Calculated properties

## Ag1 Au1 Pd1 (I4mm, #107)
r²SCAN results
conventional cell volume: 98.79 Å³
number of atoms in the cell: 6
volume per atom: 16.47 Å³

## yttrium orthoferrite (R3c, #161)
r2SCAN+U results
unit cell volume (hexagonal axes): 350.7 Å³
number of atoms in the cell: 30
volume per atom: 11.69 Å³

## Ba2SrFeN3 (P4/nmm)
r²SCAN results
unit cell volume (Z = 2): 295.8 Å³

## Ga4 N3 P1 (Imm2, #44)
PBE+D4 results
conventional cell volume: 218.1 Å³
number of formula units Z: 2
volume per atom: 13.63 Å³